Calculated properties

Crystal	Symmetry	Case	experimental value	Functional	Remark	Result
RbNaFeBr4	P2_1	-	-	r²SCAN+U+rVV10	-	⟨μ_spin(Fe)⟩ including induced moments 4 Bohr magnetons
ordered In0.875Al0.125As	F-43m	(110) slab, top layer In3AlAs4, then As, from the bulk band edges	-	r²SCAN+rVV10	-	E_vac − E_VBM 5.17 eV
amorphous 40WO3-22PbO-38TeO2 (mol%)	-	-	-	r²SCAN+rVV10	a learned potential made the glass; this method failed its lab check; its conductivities tend to be low	kAF (T = 600 K) 0.484 W m⁻¹ K⁻¹
wurtzite-derived Zn2PN3 (100)/hexagonal aluminum nitride (11-20)	-	-	-	r²SCAN+rVV10	-	separation work 4.16 J/m^2; shortest distance across the interface 1.94 Å; interfacial dipole -0.659 eV
Y2Mo4O15	P2_1/c	-	-	r²SCAN	-	F_vib including zero-point energy at 50 K 71 meV/atom; F_vib including zero-point energy at 100 K 69 meV/atom; F_vib including zero-point energy at 200 K 57 meV/atom; F_vib including zero-point energy at 298 K 38 meV/atom; F_vib including zero-point energy at 600 K -55 meV/atom; F_vib including zero-point energy at 1000 K -232 meV/atom
Cu6Al7GeO15(OH)	Pm	-	-	r²SCAN+U+rVV10	-	cell volume per atom 9.8 Å³ per atom
CsNa8B21O36	I-4	point defect Na_i, Δμ at the growth limit of lowest defect ΔHf	-	r²SCAN with HSE06 band edges	further charges may be stable	charge-state +1 formation energy (EF at the VB maximum) -3.67 eV; charge-state -1 formation energy (EF at the VB maximum) 8.48 eV
TiVMoPt	F-43m	-	-	SCAN	-	E_form -0.62 eV atom⁻¹
CeAu4Si2	Cmmm	-	-	r²SCAN	-	E_form -0.50 eV atom⁻¹
ordered Hf0.5Zr0.5SeTe	P2/m	-	-	LAK	doubtful: it includes the strain energy of another functional's geometry	E_form -1.17 eV atom⁻¹
fergusonite yttrium niobate	C2/c	point defect Cl_O, 8f site at (0.16, 0.29, 0.66), most favorable growth conditions for the defect	-	r²SCAN with HSE06 band edges	further charges may be stable	charge-state +1 formation energy (EF at the VB maximum) -1.36 eV; charge-state 0 formation energy (EF at the VB maximum) 2.46 eV; charge-state -1 formation energy (EF at the VB maximum) 6.60 eV
SiC (silicon carbide)	P3m1	-	SiC (cubic, F-43m): smallest direct gap 6.0 eV (300 K)	r²SCAN-L	-	calculated minimum direct band gap 3.163 eV